Formula; Symmetry; Case; Method; Remark; Result
C₁₅H₁₂S₈; P2₁/c; -; r²SCAN+rVV10; -; "C 2p electron count per atom (filled states) 3.2; H 1s electron count per atom (filled states) 0.6; band center ε_1s − E_VBM of occupied H states -5.75 eV; S 3p electron count per atom (filled states) 4.0; band center ε_3p − E_VBM of occupied S states -4.29 eV"
Cu₆GaO₈; Fm3̄m; -; r²SCAN; the magnetic order is undecided; "maximum on-site magnetic moment 0.57 μ_B; J_s 0.06 T; magnitude of the spin polarisation P at the Fermi energy 85 %; energy of the lowest non-ferromagnetic order relative to the ferromagnetic state -58 meV per magnetic atom"
Y₂FeCrO₆; P2₁/c; 300 K; r²SCAN+U; -; "median phonon MFP for thermal transport 56 nm; median heat-carrier speed 3.7 km/s; median τ of heat-carrying phonons 12 ps"
Pb₂ScUS₆; P2₁/c; -; r²SCAN; -; "electric field gradient (EFG) V_zz at lead nuclei 10.0 ×10²¹ V/m²; η of the EFG at Pb 0.93; electric field gradient (EFG) V_zz at scandium nuclei 0.44 ×10²¹ V/m²; η of the EFG at Sc 0.46; absolute value of eQV_zz/h at the scandium nucleus 2.33 MHz; frequency of the uppermost Sc NQR line 0.489 MHz"
Pt₅GaSn; P4/mmm; -; r²SCAN; -; "plasma energy 4.44 eV; Fermi velocity v_F (rms) 5.22 ×10⁵ m/s; interconnect figure of merit ρλ 14.9 ×10⁻¹⁶ Ω m²; lowest plasma frequency ω_p 4.18 eV; max. plasma freq. 4.57 eV; ρ_0λ along the best axis 14.6 ×10⁻¹⁶ Ω m²"
ScCo₄Al₈; I4/mmm; -; r²SCAN; -; D(E) averaged from about 0.4 eV below to about 0.4 eV above E_F 0.645 states/eV per atom
Y₄Zr₃O₁₂; P1; -; r²SCAN; signs depend on the cell's orientation; "Pockels coefficient r21 0.32 pm/V; Pockels coefficient r41 -0.27 pm/V; Pockels coefficient r43 -0.23 pm/V; Pockels coefficient r62 0.14 pm/V; Pockels coefficient r42 0.06 pm/V; Pockels coefficient r32 0.02 pm/V"
LaTa₃O₉; Pnma; interstitial hydrogen atom (Hᵢ); DD-RSH-CAM; -; "transition level ε(−1/+1) measured from the VBM 4.34 eV; transition level ε(−1/+1) measured down from the CBM 0.94 eV"
La5Pb3; P63/mcm; (10-11) surface, ending in La over Pb; r²SCAN; -; scalar surface stress ½ Tr f (positive if tensile) 0.9 N/m
CsIn2CrCl6; Pmn21; -; r²SCAN+U+rVV10; -; "electric field gradient (EFG) V_zz at cesium nuclei 8.73 ×10²¹ V/m²; η of the EFG at Cs 0.26; absolute value of eQV_zz/h at the cesium nucleus 0.724 MHz; frequency of the uppermost Cs NQR line 0.154 MHz; electric field gradient (EFG) V_zz at indium nuclei 3.48 ×10²¹ V/m²; η of the EFG at In 0.51"
C₇H₁₀O₅; P2₁; -; r²SCAN+rVV10; -; "hole mass along an axis tilted 12° from [101̄] 2.4 m_e; hole mass along an axis tilted 5° from [101] 6.1 m_e; b-axis hole effective mass 36 m_e"
AgHP₂O₆; C2/c; -; r²SCAN+rVV10; -; "hull distance 21 meV/atom; energy of cohesion 4.77 eV/atom; calculated density 3.81 g/cc"
Co₃O₂F₄; P2₁/c; -; r²SCAN+U; without LO-TO splitting; highest phonon wavenumber at q = 0 (without LO–TO splitting) 757 1/cm
Fm3̄m PbSe(110)/Pnma CaSnO₃(100); -; -; r²SCAN+rVV10; -; "interfacial work of separation 0.811 J/m²; shortest nearest-neighbor distance across the interface 2.31 Å; interfacial dipole -0.279 eV"
BaAg2S2; P-3m1; -; r²SCAN; -; "electric field gradient (EFG) V_zz at sulfur nuclei -0.018 ×10²¹ V/m²; η of the EFG at S 0.00; absolute value of eQV_zz/h at the sulfur nucleus 0.030 MHz; frequency of the uppermost S NQR line 0.015 MHz"
La2MgIr4P3; P-4m2; -; r²SCAN; -; "lightness (L*) 73; CIELAB a* (+ red, − green) -1; CIELAB b* -1; chroma C* 1"